Crystal & Space group & System & Method & Remark & Result \\
\hline
PrPdGa & Pnma & - & DFT-r2SCAN & - & resistivity × MFP, worst axis 25.6 ×10⁻¹⁶ Ω m² \\
cubic Cs2PbZnF6 & Fm-3m, #225 & - & DFT-PBEsol & - & low-frequency dielectric constant 12.9 \\
rhombohedral HgGa4P4S & R3m, #160 & - & GAM & - & V/N 22.0 Å^3/atom \\
tetragonal ScSnO & P4/nmm, #129 & - & DFT-PBEsol & - & computed band gap 0.00 eV \\
orthorhombic Ho(SeO3)Cl & Pnma, #62 & - & DFT-r2SCAN & - & 44 component of the elastic stiffness tensor in Voigt notation 21.5 GPa; 55 component of the elastic stiffness tensor in Voigt notation 40.6 GPa; 66 component of the elastic stiffness tensor in Voigt notation 6.5 GPa \\
orthorhombic Ca3SiO & Pnma, #62 & - & DFT-r2SCAN & - & splitting of the top two valence bands 0.00 eV \\
NiCuAl2 & Fm-3m & (110) surface, 6.2 Å film & DFT-PBEsol & - & electronic DOS in a window of about ±0.2 eV centered on the Fermi energy 0.401 states/eV per atom \\
monoclinic WNi3Cu2 & Cm, #8 & - & DFT-r2SCAN & - & V/N 11.6 Å^3/atom \\
cubic Sr2NF & Fd-3m, #227 & Sr_i, in the growth regime where the defect forms most readily & r2SCAN with HSE06 band edges & further charges may be stable & formation energy E_f of the defect with charge +2 for a Fermi level at the top of the valence band 2.26 eV \\
monoclinic YCoW2O8 & P2, #3 & - & r2SCAN+U & - & V/N 11.9 Å^3/atom \\
hexagonal La2NiPdP2 & P-6m2, #187 & - & DFT-HSE06 & - & computed band gap 0.00 eV \\
triclinic C20H20N6NiO10 & P-1, #2 & - & r2SCAN+rVV10 & - & E above hull 292 meV atom⁻¹; atomization energy per atom 4.93 eV/atom; ρ_calc 1.79 g cm⁻³ \\
Cs3RbCd2H8 & P-3m1 & - & DFT-r2SCAN & - & E above hull 23 meV atom⁻¹; atomization energy per atom 1.92 eV/atom; ρ_calc 3.61 g cm⁻³ \\
tetragonal Ni2AuSn & I4/mmm, #139 & - & SCAN & - & electronic DOS in a window of about ±0.4 eV centered on the Fermi energy 0.546 states/eV per atom \\
monoclinic Rh(NH3)3Cl3 & P21/m, #11 & - & r2SCAN+rVV10 & - & m_n* at 17° to the bc-plane normal 1.5 m0; conduction-band effective mass along b 2.4 m0; effective electron mass at 17° to the c direction 6.6 m0 \\
SnGeO3 & R-3 & - & r2SCAN+rVV10 & - & ⟨V_Bader⟩(Sn) 26.6 Å3; ⟨V_Bader⟩(Ge) 5.9 Å3; ⟨V_Bader⟩(O) 13.3 Å3 \\